At the DFT (LDA) level, MgGe2 (I4/mmm) shows a cell volume (6 atoms) of 111.4 Å³.
At the DFT (PBEsol) level, ZrAl6 (Fm-3m) shows a cell volume of 516.7 Å³, a number of formula units Z of 4 and a volume per atom of 18.45 Å³.
According to SG4, NiTeSe (Pmn21) has a cell volume of 115.8 Å³ and a number of formula units Z of 2.
At the N12 level, In3Al4SbAs6 (Cm) shows a cell volume (Z = 2) of 709.4 Å³ and a volume per atom of 25.34 Å³.
According to DFT (PBEsol), NiSn4 (Fmmm) has a cell volume of 464.5 Å³ and a number of atoms in the cell of 20.
At the PET-OMat-S (machine-learned potential) level, RhNi3Al4 (Im-3m) shows a cell volume (16 atoms) of 200.0 Å³.
At the PET-OMat-S (machine-learned potential) level, PdAu2Zn2 (R-3m) shows a cell volume (hexagonal axes) of 239.4 Å³ and a number of atoms in the cell of 15.
According to DFT (PBEsol), Mg4ZnO5 (C2/m) has a cell volume of 188.5 Å³, a number of formula units Z of 2 and a volume per atom of 9.424 Å³.
At the DFT (r2SCAN) level, RuAsSe (P2_1/c) shows a cell volume (12 atoms) of 211.9 Å³ and a volume per atom of 17.66 Å³.
At the DFT (r2SCAN) level, MoCo3 (Pm-3m) shows a cell volume (4 atoms) of 45.20 Å³.
According to BEEF-vdW, V8Cr (I4/mmm) has a cell volume of 238.2 Å³ and a number of atoms in the cell of 18.
At the DFT (LDA) level, PbSi7 (Cmm2) shows a cell volume of 370.7 Å³, a number of formula units Z of 2 and a volume per atom of 23.17 Å³.